First-principles data

HfRuPtZn in F-43m was studied in PBEsol+SOC, where its plasma frequency equals 2.4 eV, its root-mean-square Fermi velocity equals 0.62 ×10⁶ m/s, its electron–phonon coupling-weighted log-average phonon energy ħω_log equals 13 meV, its α²F(ω)/ω-weighted RMS phonon energy equals 16 meV, its product λ⟨ω²⟩ of electron-phonon coupling strength and mean-square phonon energy equals 16 meV² and its phonon energy at which the cumulative electron-phonon coupling λ(ω) reaches half its total equals 14 meV.
Within r2SCAN meta-GGA, melt-quenched amorphous Cu-Ta-Zr (37 at.% Ta and 6 at.% Zr, balance Cu) (remark: a learned potential made the glass; the alloy has partly unmixed; this method failed its lab check) is found to have a combined electronic and vibrational thermal conductivity at 100 K of 2.08 W/(m·K), a combined electronic and vibrational thermal conductivity at 150 K of 2.94 W/(m·K), a combined electronic and vibrational thermal conductivity at 200 K of 3.77 W/(m·K), a combined electronic and vibrational thermal conductivity at 250 K of 4.57 W/(m·K), a combined electronic and vibrational thermal conductivity at 400 K of 6.96 W/(m·K) and a combined electronic and vibrational thermal conductivity at 500 K of 8.57 W/(m·K).
Lu3Hf2N4 in R-3m was studied in r2SCAN meta-GGA, where its enthalpy of formation equals -1.76 eV per atom.
Within CHGNet 0.3.0 (machine-learned potential), AsGaInP in R3m is found to have a cell volume per atom of 24.8 Å3/atom.
K₂O₇Pu₂ in C2/c was studied in r2SCAN meta-GGA, where its electron DOS effective mass equals 5.4 mₑ, its effective conduction band density of states (300 K) equals 3.1e+20 per cm³, its energy separation to the next conduction band of the same spin equals 0.12 eV, its spin splitting between the conduction band edges equals 0.76 eV, its effective mass of a hole (m*h) equals 3.1 mₑ and its hole DOS effective mass equals 2.9 mₑ.
Within r2SCAN+SOC, FeRuP4 in P2/m (remark: The undoped crystal's own electrons and holes change the coefficient by 10 μV/K or more up to 10¹⁹ per cm³ at 600 K and up to 10²⁰ at 900 K, and the second set's often at heavier doping and lower temperature too. Those values hang on the gap, and on giving electrons and holes the same relaxation time. r2SCAN usually makes a gap too narrow. HSE06 gives these bands a gap of 1.11 eV) is found to have a 300 K thermoelectric power (TEP) without doping of 222 μV K⁻¹, a 600 K thermoelectric power (TEP) without doping of 101 μV K⁻¹ and a 900 K thermoelectric power (TEP) without doping of 62 μV K⁻¹.
Within r2SCAN meta-GGA, Ir₃RhSi₄Sr₂ in P-4m2 is found to have a Sr 4d PDOS at EF (states/eV/Sr atom) of 0.36, a Rh 4d PDOS at EF (states/eV/Rh atom) of 0.24, an Ir 5d PDOS at EF (states/eV/Ir atom) of 0.42 and a Si 3p PDOS at EF (states/eV/Si atom) of 0.34.
Within r2SCAN meta-GGA, As₅O₁₂Sc₃ in I-43m (remark: with most of the surface rearranged) is found to have an equilibrium morphology flatness of 1, an elongation of the equilibrium crystal habit of 1 and an energy of formation for a particle 5 nanometres in size of -2.164 eV per atom.
Cs₂LaNp₃O₁₂ in R-3m was studied in r2SCAN meta-GGA, where its shortest Np–O distance equals 1.92 angstrom, its shortest La–O distance equals 2.43 angstrom and its shortest Cs–O distance equals 3.31 angstrom.
AlIr₃Y₃ (010) in Cmcm was studied in r2SCAN meta-GGA, where its surface formation energy equals 1.43 J/m².
glassy zinc germanium oxide (Zn₀.₈Ge₀.₂O₁.₂) was studied in r2SCAN+rVV10 (remark: a learned potential made the glass), where its volumetric mass density equals 5.21 g/cm³.
Within DFT (PBEsol), V4N in Cmmm (remark: doubtful: it relaxed to a cell whose proportions differ from the given one's by over 8%) is found to have a longitudinal sound velocity vl (polycrystalline) of 7.853 km/s, a polycrystalline transverse sound velocity of 4.216 km/s and a θD^el of 621.5 K.
CuEr₂Ge₄O₁₂ in P-1 was studied in r2SCAN meta-GGA (remark: 4f levels left out), where its energy above hull (E_hull) equals 29 meV/atom, its crystal density equals 5.93 g/cm³ and its net non-4f magnetic moment equals 1 μB per formula unit.
Within r2SCAN meta-GGA, P₂SSeY₄ in P2/m is found to have a zz component of the Se electric-field-gradient tensor in its principal axis system of -1.05 ×10²¹ V/m², an EFG asymmetry (Se) of 0.77, a zz component of the S electric-field-gradient tensor in its principal axis system of -0.33 ×10²¹ V/m², an EFG asymmetry (S) of 0.93, an absolute value of the nuclear quadrupole coupling constant of sulfur of 0.554 MHz and a highest zero-field quadrupole resonance frequency of the S nuclei of 0.314 MHz.
Within r2SCAN meta-GGA, B₄Fe₄Pr (210) in P4₂/n is found to have a surface formation energy of 2.11 J/m².
Within r2SCAN+U+rVV10, InCrSnF6 in P3m1 is found to have an ab-plane hole mass of 8.0 mₑ and a hole effective mass along the c axis of 10 mₑ.
Within r2SCAN meta-GGA, Au₂MnPd in P4/mmm is found to have a site-resolved magnetic moment (Mn) of 4.22 μ_B, a site-resolved magnetic moment (Pd) of 0.04 μ_B and a site-resolved magnetic moment (Au) of 0.07 μ_B.
Al₂As₄Ca₃ in C2/c (+2.4% biaxial strain parallel to (010), zero out-of-plane strain) was studied in HSE06 hybrid DFT, where its calculated band-gap energy equals 1.81 eV.
Within DFT (PBEsol), BaFPRu in P4/nmm (ε_[100] = -1%, uniaxial) is found to have a N(E) within ~0.2 eV of EF of 0.272 states/eV per atom, an E_strain of 0.704 meV/atom and an applied uniaxial stress (σ > 0 for tension) of -1.200 GPa.
Within r2SCAN meta-GGA, Nb14PdPt in Cmmm is found to have an ε2 at 3 eV excluding the intraband (Drude) term of 18 and an ε2 at 5 eV excluding the intraband (Drude) term of 16.
Within r2SCAN+rVV10, Br₄CsCuLi in P-1 is found to have a m*h (20° off [1−10]) of 2.9 mₑ, a m*h (14° off [110]) of 4.3 mₑ and an effective mass of holes at 15° to the ab-plane normal of 21 mₑ.
Within HSE06 hybrid DFT, F₄LiO₂Re in P-42₁m is found to have a high-frequency dielectric constant ε∞ of 2.54, a refr. index of 1.59, a Δn of 0.001, a normal-incidence reflectivity from ε∞ of 0.052 and an electronic dipole polarizability of 7.65 Å³ per formula unit.
Within r2SCAN meta-GGA, O₅SeSr₂ in I4mm is found to have a mean atoms-in-molecules (AIM) charge on Sr of 1.65 e, a mean atoms-in-molecules (AIM) charge on Se of 2.79 e and a mean atoms-in-molecules (AIM) charge on O of -1.22 e.
Al₈CoSc₂ (113) in P4/mmm (outermost layer 2 Al, subsurface ScAl) was studied in r2SCAN meta-GGA, where its work function equals 4.43 eV.